First-principles data

potassium mercury selenide K2HgSe2 in Ibam, no. 72 / DFT-r2SCAN / magnetic moment per formula unit: 0.00 μB
cerium yttrium plutonium selenide CeY2PuSe4 in P2/m, no. 10 / DFT-r2SCAN / total spin moment per formula unit: 7.08 μB
Mo4NiSiB2 in I4/mcm / DFT-PBE / magnetic moment: 0.00 μB per formula unit
VNb2CN2 in P-3m1, no. 164 / DFT-r2SCAN (remark: another spin order may be lower) / net moment per formula unit: 1.79 μB
strontium calcium manganese oxide SrCaMn2O6 in P4/mmm, no. 123 / DFT-PBE (remark: not the ground state) / net magnetic moment per f.u.: 6.01 μ_B
Cu2CdGeTe2Se2 in C2, no. 5 / r2SCAN+rVV10 / total magnetic moment: 0.00 μB/formula unit
aluminum tin oxide AlSn7O16 in Immm, no. 71 / r2SCANh (remark: the magnetic order is undecided) / magnetic moment: 1.00 μB/formula unit
CaRhP2O7 in Imma, no. 74 / DFT-r2SCAN / total spin moment: 0.30 μB per formula unit
K3VSi2O7 in Cmcm, no. 63 / r2SCAN+U / net magnetic moment: 0.00 μB/formula unit
intermetallic Re2Co in P63/mmc, no. 194 / DFT-PBE / magnetic moment per formula unit: 0.00 μB
tetragonal CuMnAs / r2SCAN+rVV10 / net magnetic moment: 0.00 μB/formula unit
intermetallic Sc4InGa in P-6m2, no. 187 / DFT-r2SCAN (remark: the magnetic order is undecided) / total spin moment per formula unit: 1.9 μB
CeSH in P63/mmc, no. 194 / DFT-PBEsol / magnetic moment per formula unit: 0.95 μB
LaZnFeTiO6 in Pc, no. 7 / r2SCAN+U / net magnetic moment per f.u.: 0.00 μ_B
barium nickel niobium oxide Ba2NiNbO6 in Fm-3m, no. 225 / r2SCAN+U (remark: the magnetic order is undecided) / magnetic moment per formula unit: 1.0 μB
CsGeBr3 in Amm2, no. 38 / r2SCAN+rVV10 / total spin moment: 0.00 μB per formula unit
vanadium tungsten oxide VWO5 in Pmn21, no. 31 / DFT-PBEsol / total magnetic moment: 0.80 μB per formula unit
ZrHSe in Cm, no. 8 / r2SCAN+rVV10 / net magnetic moment: 0.00 μB/formula unit
rock-salt YAs in Fm-3m, no. 225 / revTPSS / magnetic moment: 0.00 μB per formula unit
cobalt nickel silicide Co2NiSi in I-4m2, no. 119 / DFT-r2SCAN / total magnetic moment: 2.70 μB/formula unit
NaGd3GeS7 in P63 / PBE+U (remark: another spin order may be lower) / net moment per formula unit: 21.0 μB
europium platinum hydride Eu2PtH4 in I4/mmm, no. 139 / DFT-r2SCAN / magnetic moment per formula unit: 13.97 μB
intermetallic CoPd5 in C2/m, no. 12 / MS2 / magnetic moment per formula unit: 4.06 μB
Ba3(BO3)2 in R-3c / DFT-r2SCAN / magnetic moment: 0.00 μB/formula unit